Simulation summary

Formula	Symmetry	Method	Remark	Magnetic moment [μB per formula unit]
Ba2MgMnO6	#225	LAK	-	1.00
RbV3Ge2O9	#194	PBE+U	another spin order may be lower	6.0
K2LiAlH6	#225	r2SCAN+rVV10	-	0.00
Co2PdPtFe8	#12	HSE12s	another spin order may be lower	29.98
ThBeC	#63	r2SCAN+rVV10	-	0.00
B2 ScRh	#221	r²SCAN	-	0.00
MgRh2Tl	Cmmm	r²SCAN	-	0.00
Ti2SnB	#187	r²SCAN	the magnetic order is undecided	0.55
Zn7Ga6	#148	LDA	-	0.00
KFeF6	#166	HSE06	another spin order may be lower	3.00
LaYScTe3	#11	r2SCAN+rVV10	-	1.37
Mn2Pt2Ni7	#12	LDA	another spin order may be lower	11.41
Gd3Ni6Ge2	#229	PBE+U	another spin order may be lower	21.29
LaHgAlTe4	#23	r²SCAN	-	0.00
KLiSc2Te4	#166	r2SCAN+rVV10	-	0.00
Li5Fe3O8	#35	r2SCAN+U	the magnetic order is undecided	0.00
Sc3Zr3CuPb2	#189	PBE	-	0.40
TlAl2AsS2	P-4m2	r2SCAN+rVV10	-	0.00
KSr5Ru3Ta2O18	R3	r²SCAN	-	0.00
Ir2BiO6	P-31m	HISS	not the ground state	2.98
SVO4F	#62	r²SCAN	another spin order may be lower	2.00
L12 ScPt3	#221	vdW-DF-cx	-	0.00
Ru2Co	#69	PBEsol	another spin order may be lower	2.68
Sc2FeIr5B2	P4/mbm	r²SCAN	-	4.57